Ga$_2$CrS$_4$ in No. 2 was studied in r2SCAN+rVV10, where its computed electronic band gap of a single layer equals 0.24 eV and its computed monolayer direct band gap equals 0.32 eV.